Calculated properties

crystal  symmetry  method  unit cell volume (24 atoms) [Å³]
Y6N5F  C2/m  r2SCAN  352.8